GGA-PBEsol run on hexagonal MnSr₃N₃ [No. 176] finished: volume of the unit cell = 259.0 Å³, number of atoms in the cell = 14
r²SCAN run on monoclinic Sn₂Fe₂La₂C [No. 12] finished: volume of the unit cell = 303.0 Å³, number of atoms in the cell = 14
HSE run on tetragonal Zn₃PdRh₂ [No. 123] finished: volume of the unit cell (Z = 1) = 81.78 Å³
r2SCAN+rVV10 run on monoclinic Se₂S [No. 4] finished: volume of the unit cell (Z = 2) = 160.6 Å³, volume per atom = 26.77 Å³
GGA-PBEsol run on tetragonal Fe₂TeS₆ [No. 136] finished: volume of the unit cell = 320.6 Å³, number of atoms in the cell = 18
r²SCAN run on orthorhombic SnNbHf [No. 64] finished: volume of the unit cell = 501.1 Å³, number of atoms in the cell = 24
GGA-PBE run on hexagonal SnGe₂ [No. 187] finished: volume of the unit cell (12 atoms) = 334.4 Å³
MACE-MPA-0 (machine-learned potential) run on güggenite (Cu₂MgO₃) finished: volume of the unit cell (Z = 2) = 124.6 Å³, volume per atom = 10.38 Å³
HSE run on orthorhombic ScHfSi [No. 46] finished: volume of the unit cell (12 atoms) = 231.6 Å³, volume per atom = 19.30 Å³
PET-MAD-S 1.6 (machine-learned potential) run on hexagonal AlMo₄SiN₂ [No. 187] finished: volume of the unit cell = 98.93 Å³, number of atoms in the cell = 8, volume per atom = 12.37 Å³
GGA-PBEsol run on tetragonal Zn₈Rh [No. 139] finished: volume of the unit cell (18 atoms) = 243.3 Å³, volume per atom = 13.51 Å³
r²SCAN run on orthorhombic Be₄ZnTe₅ [No. 36] finished: volume of the unit cell (Z = 4) = 949.6 Å³, volume per atom = 23.74 Å³
PET-MAD-S 1.6 (machine-learned potential) run on triclinic Ga₂In₄AsP₂Sb₃ [No. 1] finished: volume of the unit cell (12 atoms) = 340.6 Å³
LDA run on trigonal PtNbS₄ [No. 164] finished: volume of the unit cell (6 atoms) = 106.8 Å³, volume per atom = 17.79 Å³
GGA-PBEsol run on Zn2Pd6B [Fm-3m] finished: volume of the unit cell (36 atoms) = 495.8 Å³
GGA-PBE run on trigonal Ta₂NbC₃ [No. 164] finished: volume of the unit cell = 67.39 Å³, number of atoms in the cell = 6
r²SCAN run on hexagonal AuSc₄C₂P [No. 187] finished: volume of the unit cell = 130.6 Å³, number of formula units Z = 1, volume per atom = 16.33 Å³
r2SCAN+rVV10 run on ZrSnS4 [C2/m] finished: volume of the unit cell (Z = 2) = 278.3 Å³, volume per atom = 23.19 Å³
r²SCAN run on Fe5Si [Cmmm] finished: volume of the unit cell = 138.6 Å³, number of formula units Z = 2
PET-OMAD-S (machine-learned potential) run on tetragonal Zr₂CaBaO₆ [No. 123] finished: volume of the unit cell = 141.7 Å³, number of formula units Z = 1
r2SCAN+rVV10 run on tetragonal Pd₂YMg [No. 123] finished: volume of the unit cell (4 atoms) = 73.94 Å³
PET-OMat-S+D3(BJ) (machine-learned potential) run on Li2ScBiS4 [C2/m] finished: volume of the unit cell = 301.6 Å³, number of atoms in the cell = 16
r²SCAN run on orthorhombic Ta₂Ti₃Zr₃N₂ [No. 69] finished: volume of the unit cell = 650.1 Å³, number of formula units Z = 4
r²SCAN run on monoclinic Ni₂La₂I [No. 12] finished: volume of the unit cell (10 atoms) = 264.7 Å³, volume per atom = 26.47 Å³
r²SCAN run on LiYS2 [I41/amd] finished: volume of the unit cell = 329.8 Å³, number of formula units Z = 4
vdW-DF-cx run on NbMn2 [P63/mmc] finished: volume of the unit cell = 153.5 Å³, number of formula units Z = 4
GGA-PBE run on orthorhombic Al₂YEuO₆ [No. 26] finished: volume of the unit cell = 211.6 Å³, number of formula units Z = 2
r2SCAN+rVV10 run on monoclinic SnBr₄ [No. 14] finished: volume of the unit cell = 709.2 Å³, number of atoms in the cell = 20
r2SCANh run on monoclinic Ge₁₅TeO₃₂ [No. 5] finished: volume of the unit cell (96 atoms) = 895.7 Å³, volume per atom = 9.330 Å³
r2SCAN+rVV10 run on CeSe2Br2 [P-1] finished: volume of the unit cell = 313.4 Å³, number of atoms in the cell = 10, volume per atom = 31.34 Å³
EAM (force field) run on orthorhombic NiPtCoCu [No. 47] finished: volume of the unit cell = 46.84 Å³, number of formula units Z = 1, volume per atom = 11.71 Å³
r²SCAN run on orthorhombic TiAg₂K₂S₄ [No. 21] finished: volume of the unit cell = 456.2 Å³, number of formula units Z = 2, volume per atom = 25.34 Å³